{"compound": "BaPtGe₃", "space_group": "I4mm, No. 107", "system": "(112) facet", "method": "r2SCAN+rVV10", "surface energy [J/m²]": 0.97}